First-principles data

Formula, Symmetry, Method, Result
NiHfSi, "F-43m, No. 216", PET-OMAD-S (machine-learned potential), unit cell volume (Z = 4) 188.1 Å³
AgI-IV, -, HSE06+D3, cell volume (Z = 2) 117.2 Å³; volume per atom 29.30 Å³
fcc Rh, -, revTPSS, volume of the conventional unit cell 54.08 Å³; number of atoms in the cell 4
Bi2Zn2RbCs, "P4mm, No. 99", r²SCAN, unit-cell volume 209.5 Å³; number of formula units Z 1
GaPd8Co2, "C2/m, No. 12", PET-OMat-S (machine-learned potential), volume of the unit cell (22 atoms) 319.6 Å³
C5H5BrClN, "Pca21, No. 29", r2SCAN+D3(BJ), unit cell volume (Z = 4) 642.2 Å³
Na3HfF8, Cmcm, SevenNet-l3i5+D3(BJ) (machine-learned potential), unit-cell volume 732.6 Å³; number of formula units Z 4
Bi2CaHg2Na2, "R-3m, No. 166", vdW-DF-C09, "cell volume V (hexagonal axes, 21 atoms) 605.9 Å³"
ZnPt4Zr2Mg, "R-3m, No. 166", PET-OMat-S (machine-learned potential), cell volume (hexagonal axes) 413.7 Å³; number of formula units Z 3
ordered CsTe0.5Se0.5S2, "P1, No. 1", r²SCAN, conventional cell volume (8 atoms) 278.3 Å³
Sc2HfN, Immm, r²SCAN, unit-cell volume (8 atoms) 145.0 Å³; volume per atom 18.12 Å³
Hg3Zn3Se5Te, "C2/m, No. 12", MACE-MPA-0 (machine-learned potential), unit-cell volume 572.5 Å³; number of formula units Z 2
SiSe, "Fm-3m, No. 225", LDA, cell volume 153.3 Å³; number of formula units Z 4
paraelectric RbH2PO4, "I-42d, No. 122", GGA-PBEsol, cell volume 417.0 Å³; number of formula units Z 4
Co3IrRu2Ta2, "C2/m, No. 12", GGA-PBEsol, unit cell volume 210.8 Å³; number of formula units Z 2
NaNH2, C2/m, r2SCAN+rVV10, conventional cell volume (Z = 4) 144.5 Å³
CuV, "P21/m, No. 11", r²SCAN, volume of the unit cell 50.56 Å³; number of formula units Z 2
WV, "Cmmm, No. 65", SCAN, conventional cell volume 57.26 Å³; number of formula units Z 2; volume per atom 14.32 Å³
Zr8Bi2S, C2/m, r²SCAN, conventional cell volume (22 atoms) 504.9 Å³
Al6TaTi, "C2/m, No. 12", r²SCAN, cell volume (16 atoms) 249.9 Å³
VO2, "C2/m, No. 12", MACE-MPA-0 (machine-learned potential), unit cell volume (Z = 6) 197.6 Å³
YSi5, P-3m1, r²SCAN, cell volume V (12 atoms) 241.8 Å³; volume per atom 20.15 Å³
1T-TiS2, -, r2SCAN+D3(BJ), cell volume V 57.03 Å³; number of atoms in the cell 3; volume per atom 19.01 Å³
PbSiGeC, "I212121, No. 24", GGA-PBEsol, unit cell volume 302.2 Å³; number of atoms in the cell 16